Computed values

Formula  Method  Remark  Result
Fm-3m Th(100) on Fm-3m Al(100)  r2SCAN+rVV10  -  ideal work of separation 2.40 J m⁻²; minimum interfacial distance 2.94 Å; contact potential V$_c$ -0.660 eV
cubic tetrairon nitride (100)/tetragonal lanthanum copper oxysulfide (001) junction  r2SCAN+rVV10  this method failed a lab check: work of separation  ideal work of separation 2.05 J m⁻²
cubic Nb$_3$Pt(100)/rock-salt protactinium nitride (100) junction  r2SCAN+rVV10  -  ideal work of separation 3.63 J m⁻²; minimum interfacial distance 2.10 Å; contact potential V$_c$ 0.96 eV
TiN(001) on LiNbO3(11−20) (lithium niobate structure)  r2SCAN+rVV10  this method failed a lab check: a work of adhesion's change between two substrates  ideal work of separation 1.67 J m⁻²; work of adhesion (lesser of the work of separation and twice the metal surface energy) 1.67 J m⁻²; equilibrium wetting angle θ$_{eq}$ 94 deg